DFT results

crystal	space group	system	theory	drift mobility at 300 K [cm²/(V s)]	weighted mobility at 300 K [cm²/(V s)]	diffusion coefficient at 300 K [cm²/s]	momentum relaxation time at 300 K [fs]	acoustic branches share of resistance to nearest 5 percent	conductivity mass at 300 K [m_e]
zinc-blende beryllium selenide	F-43m, cubic	hole transport	PBEsol on HSE06 bands + SOC	260	220	6.7	84	25	0.57